formula; space group; functional; remark; magnetic moment [μB/formula unit]
Sm2Fe2O3Se2; I4/mmm; hybrid DFT (HSE06); another spin order may be lower; 18.0